r²SCAN run on ZrTa2Nb2 (C2/m) finished: E_form = 0.1 eV atom⁻¹